Calculated properties

formula	system	theory	remark	standard deviation over sites of the transition level above valence band (+1/-1) [eV]
amorphous Zr2Al2O7	interstitial C	HSE06	this method failed its lab check; a learned potential made the glass; often metastable	0.22